Simulation summary

Formula & Symmetry & Theory & Remark & net magnetic moment [μB per formula unit] \\
\hline
Cs2BiVO4(O2) & P2_12_12_1 & r²SCAN & - & 0.00 \\
LaTe3 & Cmcm & vdW-DF3-opt2 & - & 0.00 \\
CsTiBr3 & P6_3/mmc & GGA-PBE & - & 0.00 \\
Ag3InF7 & Cm & r²SCAN & - & 1.00 \\
NaCuPO4 & P2_1/c & r²SCAN & - & 0.00 \\
K2UPu2S6 & C2/m & r2SCAN+rVV10 & - & 12.00 \\
CdAlSbSe & R3m & r²SCAN & - & 0.00 \\
Li4O & Pmmn & r²SCAN & the magnetic order is undecided & 0.06 \\
PtSnTe & Pbca & r2SCAN+rVV10 & - & 0.00 \\
Zr2Ga & P6_3/mmc & GGA-PBEsol & - & 0.00 \\
PrGaO3 & Pm-3m & LDA & another spin order may be lower & 2.0 \\
D03 Fe3Si & - & r²SCAN & - & 6.55 \\